formula & space group & system & method & remark & result \\
\hline
nickel monoaluminide (110) on a zinc germanium nitride (010) substrate & - & - & r2SCAN+rVV10 with HSE06 band edges & this method failed a lab check: a barrier's change between two metals on one substrate & n-type SBH 1.19 eV; p-type SBH 2.08 eV \\
Y2ScGaN & P4/mmm & - & r²SCAN & - & N quadrupolar coupling magnitude 0.045 MHz; highest-frequency N NQR line 0.034 MHz \\
Zr5NbCN5 & P4/mmm & neutral Zr vacancy (next to 1 C and 5 N), 48-atom cell, from the pure elements & HSE06 & doubtful: it includes the strain energy of another functional's geometry & defect formation enthalpy ΔH_f 4.37 eV \\
SrAuZn3 & I4mm & - & vdW-DF3-opt1 & - & computed band gap 0.00 eV \\
KBaBi & - & (11-20) film, about 12 Å thick, with Rb for the outermost K & HSE06 & - & computed minimum direct energy gap 0.184 eV \\
ordered MgS0.2Te0.8 & I-4m2 & - & MACE-MPA-0 (machine-learned potential) & - & mean atomic volume 31.9 Å³ per atom \\
ordered Ga1.75Al0.25O3 & P-1 & Cr on the Ga site, Wyckoff position 2i (0.09, 0.09, 0.7), at the chemical potential limit that most favours the defect & r2SCAN with HSE06 band edges & - & formation energy with the Fermi level at midgap 0.75 eV \\
SbI5Cl6 & P-1 & - & HSE06 & - & computed band gap 1.88 eV \\
ordered Sr0.2Ca0.8Pd & P4/mmm & - & r²SCAN & - & R at λ = 450 nm 47 %; R at λ = 550 nm 66 %; R at λ = 633 nm 72 %; R at λ = 650 nm 73 % \\
InTeSe3 & P21/m & - & HSE06 with spin–orbit coupling & - & intrinsic electrical conductivity in the most conductive direction divided by the relaxation time at 300 K 83 ×10¹⁸ per Ω m s; intrinsic electrical conductivity in the most conductive direction divided by the relaxation time at 600 K 84 ×10¹⁸ per Ω m s; intrinsic electrical conductivity in the most conductive direction divided by the relaxation time at 900 K 85 ×10¹⁸ per Ω m s; undoped electrical conductivity over relaxation time along the second principal axis at 300 K 17 ×10¹⁸ per Ω m s; undoped electrical conductivity over relaxation time along the second principal axis at 600 K 17 ×10¹⁸ per Ω m s; undoped electrical conductivity over relaxation time along the second principal axis at 900 K 17 ×10¹⁸ per Ω m s \\
MgHfCuAu & F-43m & - & r²SCAN & - & L* 71; CIE 1976 a* coordinate 7; b* 6; CIELAB chroma C* 10 \\
Ra2YV3O8 & Cmmm & - & r2SCAN+U & - & energy above hull (E_hull) 77 meV atom⁻¹; calculated density 7.25 g/cm^3; SOC-corrected formation energy -2.855 eV per atom \\
La2O2(CN2) & P-3m1 & - & r²SCAN & - & shortest C–N distance 1.23 Å; shortest La–O distance 2.40 Å \\
PdPt3 & Pm-3m & - & r²SCAN & - & shear modulus of elasticity 60.4 GPa; Young's modulus E 167 GPa; Poisson coefficient 0.38; calculated density 18.9 g/cm^3; bulk modulus 240 GPa; universal anisotropy index A^U 0.41 \\
BaNdGaO4 & P212121 & vanadium on the Ga site & r2SCAN with HSE06 band edges & - & luminescence band width at 300 K for capture of a hole by the defect with charge +1 0.68 eV \\
Pb5Se4Te & R-3m & - & HISS & - & mean atomic volume 30.1 Å³ per atom \\